Ag2ZnSiSe4 (I-4) / r²SCAN / highest mode slope 7.2 cm-1/GPa / highest mode Gruneisen parameter 1.06 / least Gruneisen parameter of modes from 50 cm-1 0.4 / bulk modulus 58 GPa
3R β-copper(I) thiocyanate / r²SCAN / highest mode slope 6.0 cm-1/GPa / highest mode Gruneisen parameter 0.12 / least Gruneisen parameter of modes from 50 cm-1 -0.27 / bulk modulus 45 GPa
As4Se2S3 (C2/c) / r2SCAN+rVV10 / highest mode slope -0.3 cm-1/GPa / highest mode Gruneisen parameter -0.02 / least Gruneisen parameter of modes from 50 cm-1 -0.1 / bulk modulus 19 GPa
Sb₂AsS₂ (No. 12) / r2SCAN+rVV10 / highest mode slope 1.8 cm-1/GPa / highest mode Gruneisen parameter 0.17 / least Gruneisen parameter of modes from 50 cm-1 -0.26 / bulk modulus 31 GPa